Calculated properties

Mn4Ni3CuP4 [P-43m, No. 215]
functional: DFT-r2SCAN
enthalpy of formation: -0.41 eV atom⁻¹

KCuH3 [Pm-3m, No. 221]
functional: DFT-r2SCAN
enthalpy of formation: -0.01 eV atom⁻¹

Fe3CrO6 [R32, No. 155]
functional: r2SCAN+U
enthalpy of formation: -1.86 eV atom⁻¹

Ag2PdCl6 [Pnnm, No. 58]
functional: DFT-r2SCAN
enthalpy of formation: -0.63 eV atom⁻¹

ErFe3(BO3)4 [R32]
functional: r2SCAN+U
enthalpy of formation: -2.50 eV atom⁻¹

MoRu2Al [Fm-3m, No. 225]
functional: DFT-r2SCAN
enthalpy of formation: -0.35 eV atom⁻¹

α-eucryptite (LiAlSiO4)
functional: PBE0
enthalpy of formation: -2.94 eV atom⁻¹
observed: LiAlSiO4 (eucryptite): formation enthalpy = -2123.3 kJ/mol (298.15 K)

ZnMn2O3 [Imm2]
functional: r2SCAN+U
enthalpy of formation: -1.87 eV atom⁻¹